Calculated properties

## TiSn (Pnma)
DFT-r2SCAN results
Ti 3d orbital occupancy per atom: 3.0
DOS-weighted average of E − E_F over occupied Ti 3d states: -1.61 eV
Sn 5s orbital occupancy per atom: 1.4
DOS-weighted average of E − E_F over occupied Sn 5s states: -8.20 eV
Sn 5p orbital occupancy per atom: 3.0
DOS-weighted average of E − E_F over occupied Sn 5p states: -3.36 eV

## AsTeY (Pnma)
HSE06 + SOC results
ratio of b-axis electrical conductivity to relaxation time at 300 K without doping: 84 ×10¹⁸ per Ω m s
ratio of b-axis electrical conductivity to relaxation time at 600 K without doping: 98 ×10¹⁸ per Ω m s
ratio of b-axis electrical conductivity to relaxation time at 900 K without doping: 120 ×10¹⁸ per Ω m s

## Cu2LaO4 (I41/a)
DFT-r2SCAN results
elastic modulus c11: 211 GPa
elastic modulus c12: 105 GPa
elastic modulus c13: 120 GPa
elastic modulus c33: 357 GPa
elastic modulus c44: 52.5 GPa
elastic modulus c66: 38.7 GPa

## LaPS4 (I41/acd), 300 K
r²SCAN+rVV10 results
median heat-carrier MFP: 79 nm
median velocity of the phonons responsible for heat conduction: 2.2 km/s
κ-weighted median phonon relaxation time: 35 ps